DFT results

At the DFT-r2SCAN level, AuIrZn₂ (P4/mmm, no. 123) shows a cell volume V (4 atoms) of 57.88 Å³.